Calculations on the N self-interstitial (N_i) in lithium aluminum nitride in #206 (at the chemical potential limit most favorable to the defect) with r²SCAN with HSE06 band edges yield a ΔHf (EF = E_VBM + Eg/2) of 4.28 eV.
Calculations on a Se monovacancy (V_Se) in Al3AgAs2Se2 in #115 (at the chemical potential limit most favorable to the defect) with r²SCAN with HSE06 band edges yield a ΔHf (EF = E_VBM + Eg/2) of 1.80 eV.
With r²SCAN+rVV10 with HSE06 band edges, we obtain for the Bi self-interstitial (Bi_i) in anti-K2NiF4-type Bi2Ca4O (at the chemical potential limit most favorable to the defect) a ΔHf (EF = E_VBM + Eg/2) of 2.75 eV.
Calculations on Al at the Mg position (Al_Mg) in Zn2MgN2 in #164 (at the chemical potentials of the host's decomposition phases) with r²SCAN with HSE06 band edges yield a ΔHf (EF = E_VBM + Eg/2) of 1.65 eV.